Compound; Symmetry; Case; Method; Remark; Result; expt.
Ca4CoNi2C5; C2/m; -; r²SCAN; -; "Bader volume averaged over Ca sites 13.7 Å^3; Bader volume averaged over Co sites 18.7 Å^3; Bader volume averaged over Ni sites 19.0 Å^3; Bader volume averaged over C sites 15.1 Å^3"; -
AcScTeO6; P312; +2% uniaxial strain along [0001]; PBEsol; -; lowest Γ-point phonon frequency excluding acoustic modes (imaginary reported as negative) 96.90 1/cm; -
Nb2Rh2GaSb; I-42d; n-type carriers; r2SCAN+SOC; The undoped crystal's own electrons and holes change the coefficient by 10 μV/K or more up to 10¹⁸ per cm³ at 600 K and up to 10¹⁹ at 900 K, and the second set's often at heavier doping and lower temperature too. Those values hang on the gap, and on giving electrons and holes the same relaxation time. HSE06 gives these bands a gap of 0.91 eV; "S (900 K, doping 1e+18 cm⁻³) -193 μV/K; S (900 K, doping 1e+19 cm⁻³) -326 μV/K; S (900 K, doping 1e+20 cm⁻³) -212 μV/K; S (900 K, doping 1e+21 cm⁻³) -70 μV/K"; -
Sr2TaO4; I4/mmm; -; r²SCAN; -; "largest atomic magnetic moment 0.22 μ_B; magnetization 0.00 T; absolute DOS spin polarization at E_F 0.00 %; magnetic energy difference ΔE = E_other − E_FM (lowest-energy other order) -16 meV per magnetic atom"; -
Ga3Cu3SeS5; P31m; -; PBEsol; -; ΔE_f -0.43 eV atom⁻¹; -
Rb5CuI4; I4/mmm; -; r2SCAN+rVV10; -; volume 47.8 Å^3/atom; -
Fe5Sn; P-3m1; neutral Sn on the Fe site (Sn_Fe) (next to 8 Fe and 3 Sn), 36-atom cell, Sn-rich growth conditions; PBEsol; -; formation energy 1.75 eV; -
Hg6ZnCdTe8; P1; -; PET-MAD-S 1.6+D3(BJ) (machine-learned potential); -; volume 33.9 Å^3/atom; -
Mg2P2Se6; R-3; Mg vacancy (V_Mg); r2SCAN+rVV10 with HSE06 band edges; further charges may be stable; "transition level ε(+/0) measured from the VBM 0.28 eV; transition level ε(+/0) measured down from the CBM 2.73 eV"; -
KInSiS4; Cmcm; -; r2SCAN+rVV10; -; ΔE_f -0.96 eV atom⁻¹; -
VBO4; I-4; free holes; r2SCAN+SOC; -; "maximum PF/τ at 300 K 28 ×10¹⁰ W/(m K² s); maximum PF/τ at 600 K 49 ×10¹⁰ W/(m K² s); maximum PF/τ at 900 K 57 ×10¹⁰ W/(m K² s)"; -
Pb4SnTe5; R-3m; -; HSE06; -; computed smallest valence-to-conduction band gap at the same k-point 0.991 eV; Pb0.8Sn0.2Te (alloy, Fm-3m): band gap 0.21 eV (300 K, p-type, near-surface region, from extrapolation of capacitance curve, electrolyte capacitance-voltage)
NaCoAsO4; R-3; -; r2SCAN+U; -; "energy above the convex hull 0.0 meV/atom; mass per unit volume 3.83 g/cc"; -
Ta2Be3; Cmcm; (131) surface; r²SCAN; -; surface energy 3.03 J/m2; -
WTeSe; P63mc; interstitial H; r2SCAN+rVV10, against HSE06's band edges; -; "donor level below the CBM 0.24 eV; acceptor ionization energy ΔE_A from the valence band edge 1.25 eV; deepest defect energy level (above the VBM or below the CBM, whichever is closer) 0.24 eV; formation energy of H_i⁺ at the VBM 0.70 eV"; -
MgPd3As2; C2/m; -; r²SCAN; -; ΔE_f -0.46 eV atom⁻¹; -